Simulation summary

When CuPbF<sub>6</sub> (copper lead fluoride) in P-3, No. 147 is calculated with v2-sregTM (remark: another spin order may be lower), the magnetic moment is 1.3 μB/formula unit.

We ran MS1 on La<sub>2</sub>FeO<sub>4</sub> (lanthanum iron oxide) in I4/mmm, No. 139 (remark: other calculations of this phase find no net moment) and found that its total magnetic moment is 2.52 μB per formula unit.

We ran r2SCAN+rVV10 on CoHfS<sub>3</sub> (cobalt hafnium sulfide) in R-3m, No. 166 and found that its net moment is 0.00 μB/formula unit.

When Zr<sub>3</sub>Pd<sub>4</sub>Bi<sub>4</sub> intermetallic in I-42m, No. 121 is calculated with r2SCAN, the total magnetic moment is 0.00 μB per formula unit.

When Ce<sub>3</sub>Sn<sub>5</sub> intermetallic in Cmcm, No. 63 is calculated with r2SCAN, the magnetic moment per formula unit is 3.4 μB.

We ran PBEsol on TbGaAs in P-6m2 (remark: another spin order may be lower) and found that its total spin moment is 5.73 μB per formula unit.

When NaBSe<sub>3</sub> in Cc, No. 9 is calculated with r2SCAN+rVV10, the magnetic moment is 0.00 μB per formula unit.

When ScPt<sub>2</sub>Al intermetallic in P6<sub>3</sub>/mmc, No. 194 is calculated with r2SCAN, the magnetic moment is 0.00 μB per formula unit.

When elpasolite K<sub>2</sub>NaFeF<sub>6</sub> is calculated with r2SCAN, the total magnetic moment is 0.00 μB per formula unit.

We ran r2SCAN on MnU<sub>4</sub>N<sub>8</sub> (manganese uranium nitride) in P-1, No. 2 and found that its net moment per formula unit is 7.00 μB.

We ran r2SCAN on Zr<sub>6</sub>Pb<sub>3</sub>C<sub>4</sub> (zirconium lead carbide) in R3m, No. 160 and found that its magnetic moment is 0.00 μB/formula unit.

When WCo<sub>3</sub> intermetallic in Pmmn, No. 59 is calculated with PBEsol (remark: other calculations of this phase find no net moment), the total spin moment is 1.13 μB per formula unit.

When KGdCoO3 in Cmcm is calculated with r2SCAN+U, the total spin moment per formula unit is 4.00 μB.

We ran r2SCAN on Rh<sub>2</sub>ZrGa intermetallic in I4/mmm, No. 139 and found that its total magnetic moment is 0.00 μB/formula unit.

When Na<sub>2</sub>ZnSiSe<sub>4</sub> in P4/nbm, No. 125 is calculated with r2SCAN+rVV10, the magnetic moment per formula unit is 0.00 μB.

We ran HSE06 on Na<sub>2</sub>WS<sub>4</sub> (sodium tungsten sulfide) in Fd-3m, No. 227 and found that its total spin moment is 0.00 μB per formula unit.

We ran r2SCAN+rVV10 on MgNiSb (magnesium nickel antimonide) in I4/mmm, No. 139 and found that its total magnetic moment is 0.00 μB/formula unit.

We ran PBEsol+SOC on C15 UIr<sub>2</sub> (remark: doubtful) and found that its total magnetic moment is 0.76 μB per formula unit.

When beta-Zn<sub>2</sub>P<sub>2</sub>O<sub>7</sub> in C2/m, No. 12 is calculated with HSE06, the net moment is 0.00 μB/formula unit.

We ran r2SCAN on La<sub>4</sub>AlBiTe<sub>2</sub> (lanthanum aluminum bismuth telluride) in P4/mmm, No. 123 and found that its magnetic moment is 0.00 μB/formula unit.

When BaCaTe2 in R-3m is calculated with r2SCAN+rVV10, the total spin moment is 0.00 μB per formula unit.

When WOI<sub>2</sub> in P-1, No. 2 is calculated with r2SCAN+rVV10 (remark: the magnetic order is undecided), the total magnetic moment is 0.0 μB per formula unit.

We ran r2SCAN on Mg<sub>4</sub>TlPb intermetallic in P4/mmm, No. 123 and found that its magnetic moment is 0.00 μB per formula unit.

We ran r2SCAN on PrRe<sub>2</sub>C<sub>2</sub> (praseodymium rhenium carbide) in Fddd, No. 70 (remark: 4f moments left out) and found that its net moment per formula unit is 0.00 μB.